Task: estimate the r2SCAN result for orthorhombic dicalcium lead tetraoxide (space group Pbam) (600 K).
Answer: phonon frequency at 50% of cumulative κ_lat (grain size 100 nm) 91 cm⁻¹ and phonon frequency at 90% of cumulative κ_lat (grain size 100 nm) 291 cm⁻¹